{"formula": "antifluorite Be2C", "xc": "r2SCAN meta-GGA", "unit-cell volume (Z = 4) [Å³]": 81.07, "volume per atom [Å³]": 6.756}